SrIn2S4 [Cccm, no. 66]; r2SCAN+rVV10 and r2SCAN; wavenumber ν̃ of the most intense IR line: 229 1/cm; maximum IR mode intensity: 426 km/mol; sum of IR intensities: 2247 km/mol; maximum polar-mode LO frequency ωLO: 353 1/cm
Pb3GeO5 [P2_1, no. 4]; r2SCAN; wavenumber ν̃ of the most intense IR line: 663 1/cm; maximum IR mode intensity: 873 km/mol; sum of IR intensities: 7201 km/mol; maximum polar-mode LO frequency ωLO: 765 1/cm
C8H14O12Sr2 [P21/c]; r2SCAN+rVV10 and r2SCAN; wavenumber ν̃ of the most intense IR line: 3228 1/cm; maximum IR mode intensity: 3722 km/mol; sum of IR intensities: 20288 km/mol; maximum polar-mode LO frequency ωLO: 3639 1/cm
CsGdZnSe3 [Cmcm, no. 63]; r2SCAN+rVV10 and HSE06; wavenumber ν̃ of the most intense IR line: 130 1/cm; maximum IR mode intensity: 361 km/mol; sum of IR intensities: 993 km/mol; maximum polar-mode LO frequency ωLO: 244 1/cm
scheelite-type LiYbF4; r2SCAN and HSE06; wavenumber ν̃ of the most intense IR line: 448 1/cm; maximum IR mode intensity: 560 km/mol; sum of IR intensities: 1639 km/mol; maximum polar-mode LO frequency ωLO: 583 1/cm
BaP3 [P2_1/c, no. 14]; r2SCAN+rVV10 and r2SCAN; wavenumber ν̃ of the most intense IR line: 106 1/cm; maximum IR mode intensity: 112 km/mol; sum of IR intensities: 586 km/mol; maximum polar-mode LO frequency ωLO: 441 1/cm
TiV2O6 [Cm, no. 8]; r2SCAN+U and HSE06; wavenumber ν̃ of the most intense IR line: 473 1/cm; maximum IR mode intensity: 3233 km/mol; sum of IR intensities: 15395 km/mol; maximum polar-mode LO frequency ωLO: 934 1/cm
SrZnSn(PO4)2 [P-1, no. 2]; r2SCAN; wavenumber ν̃ of the most intense IR line: 991 1/cm; maximum IR mode intensity: 1023 km/mol; sum of IR intensities: 8512 km/mol; maximum polar-mode LO frequency ωLO: 1174 1/cm
Li2PtF6 [P4_2/mnm, no. 136]; r2SCAN; wavenumber ν̃ of the most intense IR line: 547 1/cm; maximum IR mode intensity: 561 km/mol; sum of IR intensities: 2455 km/mol; maximum polar-mode LO frequency ωLO: 641 1/cm
Sn3(PO4)F3 [R3, no. 146]; r2SCAN; wavenumber ν̃ of the most intense IR line: 1045 1/cm; maximum IR mode intensity: 2045 km/mol; sum of IR intensities: 7445 km/mol; maximum polar-mode LO frequency ωLO: 1087 1/cm
Li2MnF6 [P-3m1, no. 164]; r2SCAN+U and HSE06; wavenumber ν̃ of the most intense IR line: 590 1/cm; maximum IR mode intensity: 856 km/mol; sum of IR intensities: 3158 km/mol; maximum polar-mode LO frequency ωLO: 719 1/cm
CaTiGe2O7 [C2, no. 5]; r2SCAN; wavenumber ν̃ of the most intense IR line: 718 1/cm; maximum IR mode intensity: 1957 km/mol; sum of IR intensities: 11595 km/mol; maximum polar-mode LO frequency ωLO: 906 1/cm